DFT results

We ran DFT (r2SCAN) on AgGaAl in P3m1 and found that its modulus of elasticity in shear is 39.8 GPa, its E is 104 GPa, its Poisson's ratio σ is 0.31, its ρ_calc is 6.79 g/cm³, its modulus of hydrostatic compression is 88.6 GPa and its A^U is 0.73.